{"formula": "Na2Sr3Cl8", "sg": "No. 12", "xc": "r2SCAN+rVV10", "formation energy [eV/atom]": -2.58}
{"formula": "Li3CmS3", "sg": "No. 148", "xc": "r²SCAN", "quadrupole coupling size (S) [MHz]": 2.53, "highest NQR line (S) [MHz]": 1.28}